Simulation summary

Within r2SCAN+rVV10, Ba2SrIr (Immm) is found to have an interlayer d-spacing of the bulk of 6.68 Å and a closest interlayer contact distance of 4.63 Å.
TaNiTe2 (P21/c) was studied in r2SCAN+rVV10, where its interlayer d-spacing of the bulk equals 7.37 Å and its closest interlayer contact distance equals 3.92 Å.